DFT results

Task: estimate the DFT-HSE06 result for Cu on Mg's site in amorphous CaMgSi2O6 (mean over sites) (remark: this method missed its lab check; a learned potential made the glass; HSE06 spreads holes too much in silica; only 1 of 6 sites gave a value).
Answer: vertical (Franck–Condon) 0 → +1 transition level above the VBM -0.83 eV and 0 → +1 charge transition level below the conduction band bottom, atoms fixed in the relaxed structure of charge state 0 6.49 eV

Q: What does DFT-HSE06 give for the O self-interstitial in amorphous O0.4545Si0.3636N0.1818 (site average) (remark: this method missed its lab check in oxides; a learned potential made the glass; HSE06 spreads holes too much in silica; only 2 of 6 sites gave a value)?
A: The vertical (Franck–Condon) 0 → +1 transition level above the VBM is -0.42 eV and the 0 → +1 charge transition level below the conduction band bottom, atoms fixed in the relaxed structure of charge state 0 is 6.06 eV.